DFT results

* CaMn₂P₂ (P3̄m1, No. 164): PBEsol+DMFT Sommerfeld parameter γ 63.50 mJ/(mol K²)
* BaAgP (P6₃/mmc, No. 194): PET-OMAD-S (machine-learned potential) lowest zone-center optical phonon frequency (negative if imaginary) 68.05 1/cm, linear CTE α_avg (300 K) 16.55 10⁻⁶/K, α_⊥c(300 K) 7.517 10⁻⁶/K, α_c at 300 K 34.61 10⁻⁶/K, Grüneisen coefficient at a temperature of 300 K 1.618, isobaric heat capacity C_p at T = 300 K 73.74 J/(mol K)
* MoGa3 (Pm-3m): PBEsol+DMFT Sommerfeld parameter γ 18.280 mJ/(mol K²)
* YRu4As12 (Im-3): DFT (r2SCAN) distance to the convex hull 47 meV/atom, E_coh per atom 4.23 eV per atom, DOS at the Fermi level 0.39 per eV per atom, γ_bare 15.6 mJ/(mol K²), crystal density 7.48 g cm⁻³
* amorphous silicon boron aluminum oxide (B/(Si+B+Al) = 0.23, Al/(Si+B+Al) = 0.22): r2SCAN+rVV10 (remark: a learned potential made the glass; the cells have voids) S_vib(300 K) 1.68 k_B per atom, phonon zero-point energy 107 meV/atom
* Ca₂Pt₄InSb₃ (P4̄m2, No. 115): DFT (r2SCAN) distance to the convex hull 85 meV/atom, E_coh per atom 4.49 eV per atom, DOS at the Fermi level 0.48 per eV per atom, γ_bare 11.3 mJ/(mol K²), crystal density 9.98 g cm⁻³, SOC-corrected formation energy -0.768 eV per atom
* La₂Ru₂In₃ (P1̄, No. 2): DFT (r2SCAN) distance to the convex hull 46 meV/atom, E_coh per atom 4.41 eV per atom, DOS at the Fermi level 0.33 per eV per atom, γ_bare 5.39 mJ/(mol K²), crystal density 8.34 g cm⁻³
* Nb3AlC (Pm-3m): PBEsol+DMFT Sommerfeld parameter γ 20.925 mJ/(mol K²)
* Mg₄CuIn (C2/c, No. 15): DFT (r2SCAN) distance to the convex hull 26 meV/atom, E_coh per atom 2.28 eV per atom, DOS at the Fermi level 0.33 per eV per atom, γ_bare 4.62 mJ/(mol K²), crystal density 3.68 g cm⁻³
* Ce3Ta2N6 (I4/mmm): DFT (r2SCAN) distance to the convex hull 0.0 meV/atom, E_coh per atom 6.77 eV per atom, DOS at the Fermi level 0.49 per eV per atom, γ_bare 12.9 mJ/(mol K²), crystal density 8.93 g cm⁻³, SOC-corrected formation energy -1.622 eV per atom
* ZrTiTa₂Co₂ (Cmmm, No. 65), SL with (m, n) = (1, 1): PBEsol+DMFT (remark: doubtful: the k-mesh, or the interpolation on it, may be too coarse) Sommerfeld parameter γ 14.118 mJ/(mol K²)
* BaMg₄Au₂ (P4₂/mnm, No. 136): DFT (r2SCAN) distance to the convex hull 0.0 meV/atom, E_coh per atom 2.77 eV per atom, DOS at the Fermi level 0.43 per eV per atom, γ_bare 7.14 mJ/(mol K²), crystal density 6.23 g cm⁻³, SOC-corrected formation energy -0.531 eV per atom